Computed values

Q: What does r²SCAN give for Mo2Ni3Si Laves phase (remark: the magnetic order is undecided)?
A: The total spin moment is 1.45 μB/formula unit.